Calculated properties

formula & space group & measured & theory & remark & result \\
\hline
W4Cr9 & R-3m & - & DFT (r2SCAN) & - & AFM–PM transition temperature T$_N$ 486 K; mean-field transition temperature T$_{MF}$ 1250 K; Curie-Weiss temperature θ$_{CW}$ -1090 K; magnon bandwidth 235 meV; largest spin-wave velocity 97 km/s; smallest spin wave velocity 73 km/s \\
Ca$_2$MnO$_6$Ti & I4/m & - & r2SCAN+U & - & AFM–PM transition temperature T$_N$ 30 K; mean-field transition temperature T$_{MF}$ 42 K; Curie-Weiss temperature θ$_{CW}$ -77 K; magnon bandwidth 9.2 meV; largest spin-wave velocity 5.3 km/s; smallest spin wave velocity 3.1 km/s \\
AuF$_6$Pd$_2$ & C2/m & - & r2SCAN+rVV10 & - & AFM–PM transition temperature T$_N$ 36 K; mean-field transition temperature T$_{MF}$ 56 K; Curie-Weiss temperature θ$_{CW}$ 38 K; magnon bandwidth 61 meV; largest spin-wave velocity 12 km/s; smallest spin wave velocity 2.1 km/s \\
V5In & Cmmm & - & DFT (r2SCAN) & - & AFM–PM transition temperature T$_N$ 865 K; mean-field transition temperature T$_{MF}$ 1120 K; Curie-Weiss temperature θ$_{CW}$ -350 K; magnon bandwidth 530 meV; largest spin-wave velocity 110 km/s; smallest spin wave velocity 78 km/s \\
Pd$_2$PtTi$_3$ & P4/mmm & - & DFT (r2SCAN) & - & AFM–PM transition temperature T$_N$ 139 K; mean-field transition temperature T$_{MF}$ 338 K; Curie-Weiss temperature θ$_{CW}$ 256 K; magnon bandwidth 613 meV; largest spin-wave velocity 10 km/s \\
CuO$_8$S$_2$ & C2/m & - & r2SCAN+rVV10 & - & AFM–PM transition temperature T$_N$ 6.0 K; mean-field transition temperature T$_{MF}$ 13 K; Curie-Weiss temperature θ$_{CW}$ 9.9 K; magnon bandwidth 12 meV; largest spin-wave velocity 1.5 km/s; smallest spin wave velocity 0.52 km/s \\
CdMoSbO6 & P42nm & - & r2SCAN+U & - & AFM–PM transition temperature T$_N$ 6.9 K; mean-field transition temperature T$_{MF}$ 9.3 K; Curie-Weiss temperature θ$_{CW}$ -5.4 K; magnon bandwidth 7.3 meV; largest spin-wave velocity 2.8 km/s; smallest spin wave velocity 1.5 km/s \\
cesium hexafluoroosmate(V) & R-3m & - & DFT (r2SCAN) & - & AFM–PM transition temperature T$_N$ 2.6 K; mean-field transition temperature T$_{MF}$ 3.5 K; Curie-Weiss temperature θ$_{CW}$ -3.7 K; magnon bandwidth 0.61 meV; largest spin-wave velocity 0.30 km/s \\
BaCrO$_{10}$Si$_4$ & P4/ncc & - & r2SCAN+U & - & AFM–PM transition temperature T$_N$ 0.74 K; mean-field transition temperature T$_{MF}$ 0.98 K; Curie-Weiss temperature θ$_{CW}$ -1.2 K; magnon bandwidth 0.14 meV; largest spin-wave velocity 0.079 km/s \\
Co$_2$Nb$_2$Pt & P4/mbm & - & DFT (r2SCAN) & The state that began with all its spins parallel has moments of quite other sizes, and lies 11 meV per spin above this order in r2SCAN, which is far less than in the model. So its spins don't follow the model, and none of these values can be relied on & AFM–PM transition temperature T$_N$ 158 K; mean-field transition temperature T$_{MF}$ 237 K; Curie-Weiss temperature θ$_{CW}$ 88 K; magnon bandwidth 264 meV; largest spin-wave velocity 59 km/s \\
MoO$_3$Ra & P4/mmm & - & DFT (r2SCAN) & - & AFM–PM transition temperature T$_N$ 565 K; mean-field transition temperature T$_{MF}$ 734 K; magnon bandwidth 283 meV; largest spin-wave velocity 94 km/s; smallest spin wave velocity 57 km/s \\
CaFeSi & P4/nmm & - & DFT (r2SCAN) & - & AFM–PM transition temperature T$_N$ 297 K; mean-field transition temperature T$_{MF}$ 512 K; Curie-Weiss temperature θ$_{CW}$ -668 K; magnon bandwidth 333 meV; largest spin-wave velocity 100 km/s; smallest spin wave velocity 23 km/s \\
Cs$_2$F$_6$MnPb & Fm-3m & - & r2SCAN+U & - & AFM–PM transition temperature T$_N$ 4.0 K; mean-field transition temperature T$_{MF}$ 5.4 K; Curie-Weiss temperature θ$_{CW}$ -5.5 K; magnon bandwidth 0.56 meV \\
CrHfN & P4/nmm & - & DFT (r2SCAN) & The state that began with all its spins parallel has moments of quite other sizes, and lies 208 meV per spin above this order in r2SCAN, which is far less than in the model. So its spins don't follow the model, and none of these values can be relied on & AFM–PM transition temperature T$_N$ 810 K; mean-field transition temperature T$_{MF}$ 1630 K; Curie-Weiss temperature θ$_{CW}$ -2080 K; magnon bandwidth 454 meV; largest spin-wave velocity 93 km/s; smallest spin wave velocity 66 km/s \\
dicalcium ferrite & Ima2 & Ca2Fe2O5 (Pnma): Curie-Weiss temperature -615 K; Ca2Fe2O5 (orthorhombic, Pnma): Néel temperature 730 K & DFT (r2SCAN) & - & AFM–PM transition temperature T$_N$ 712 K; mean-field transition temperature T$_{MF}$ 1040 K; Curie-Weiss temperature θ$_{CW}$ -1020 K; magnon bandwidth 126 meV; largest spin-wave velocity 40 km/s; smallest spin wave velocity 33 km/s \\
Li$_6$O$_7$V$_2$ & P-1 & - & r2SCAN+U & - & AFM–PM transition temperature T$_N$ 21 K; mean-field transition temperature T$_{MF}$ 112 K; Curie-Weiss temperature θ$_{CW}$ -49 K; magnon bandwidth 55 meV; largest spin-wave velocity 16 km/s \\
MnO$_6$PaPt & C2/c & - & DFT (r2SCAN) & - & AFM–PM transition temperature T$_N$ 56 K; mean-field transition temperature T$_{MF}$ 67 K; Curie-Weiss temperature θ$_{CW}$ 12 K; magnon bandwidth 13 meV; largest spin-wave velocity 3.5 km/s; smallest spin wave velocity 2.1 km/s \\
Ti2Fe2Co2InGa & P-4m2 & - & DFT (r2SCAN) & - & AFM–PM transition temperature T$_N$ 709 K; mean-field transition temperature T$_{MF}$ 854 K; Curie-Weiss temperature θ$_{CW}$ -71 K; magnon bandwidth 635 meV; largest spin-wave velocity 100 km/s \\
LuO$_6$Sr$_2$W & C2/m & - & r2SCAN+U & - & AFM–PM transition temperature T$_N$ 26 K; mean-field transition temperature T$_{MF}$ 60 K; Curie-Weiss temperature θ$_{CW}$ -62 K; magnon bandwidth 32 meV; largest spin-wave velocity 22 km/s; smallest spin wave velocity 1.2 km/s \\